Simulation summary

ZnHg3S4 in P-43m; r2SCAN; computed electronic band gap: 0.40 eV